DFT results

According to r²SCAN+U, BaLa₄Cr₄TiO₁₅ in C2/c has a ΔH_f of -3.23 eV/atom. According to the study of a defect (r²SCAN+rVV10, along one configuration coordinate), the Cu_Mg defect in MgC₂₀N₂F₂₈ in P1̄ has a full width at half height of the defect luminescence band at room temperature of 0.45 eV and a Huang-Rhys factor of the defect of 2.6. At the r²SCAN+rVV10 level, selenium disulfide (SeS₂) in C2 shows an energy above the hull (EAH) of 49 meV atom⁻¹, a cohesive energy (E_coh) of 2.90 eV/atom and a D_calc of 3.12 g/cm3. At the DD-r²SCANH with spin-orbit coupling level, orthorhombic calcium hafnate shows a calculated bandgap of 7.19 eV. At the r²SCAN with HSE06 band edges level, the N_O defect in Ge(SeO₃)₂ in Pa3̄ shows an E_ZPL (hole capture, initial charge -1) of 2.58 eV, a reorganisation energy λ for hole capture by a centre of charge -1 of 0.98 eV, a mean phonon energy of the q → q + 1 hole-capture transition with q = -1 of 63 meV, a HR factor S, lower limit (h⁺ capture, charge state -1) of 15.5, a classical NMP hole-capture barrier (initial charge state -1) of 0.66 eV and a luminescence band maximum for radiative capture of a hole by the defect with charge -1 of 1.60 eV. According to r²SCAN + spin-orbit coupling, free holes in Rb₂(N₃)I in P4/mbm has a maximum PF/τ at room temperature of 29 ×10¹⁰ W/(m K² s), a maximum PF/τ at 600 K of 44 ×10¹⁰ W/(m K² s) and a maximum PF/τ at 900 K of 46 ×10¹⁰ W/(m K² s). According to revPBE+D3, rock-salt magnesium sulphide in Fm3̄m has an orientation-averaged shear modulus G of 62.5 GPa, an E_iso of 150 GPa, an isotropic Poisson ratio ν of 0.202, an elastic stiffness constant C11 of 178 GPa, an elastic stiffness constant C12 of 36.9 GPa and an elastic stiffness constant C13 of 36.9 GPa. According to r²SCAN+rVV10, Pb₄HgCl₈ in C2/m has an avg. Bader vol. (Pb) of 24.2 Å^3, an avg. Bader vol. (Hg) of 40.4 Å^3 and an avg. Bader vol. (Cl) of 32.0 Å^3. According to DFT (r2SCAN), La₂Pt₃AlSi₄ in P4̄m2 has a ρλ along the worst axis of 50.9 ×10⁻¹⁶ Ω m². According to DFT (r2SCAN), La₃RhIn₃Pb₂ in P6̄2m has an optical absorption per unit volume of a small spherical particle in water between 400 and 700 nm of 12 μm²/μm³ and an optical absorption per unit volume of a small spherical particle in water between 700 and 1350 nm of 4.1 μm²/μm³. According to r²SCAN with HSE06 band edges, the V_Bi defect in Bi₃In₅S₁₂ in C2/m (4i site at (0.45, 0, 0.29)) (remark: further charges may be stable) has an E_ZPL (hole capture, initial charge 0) of 1.24 eV. At the r²SCAN+rVV10 with HSE06 band edges level, KCl(100)/BaZnF₄(010) shows a valence-band offset (film minus the substrate) of 1.51 eV and a conduction-band offset (film minus the substrate) of 0.936 eV.